Computed values

With r2SCAN, we obtain for SrMgRu2O8 [P-3m1] a K0 of 60 GPa. With r2SCAN, we obtain for ScHfSb [P4/nmm] a K0 of 94 GPa.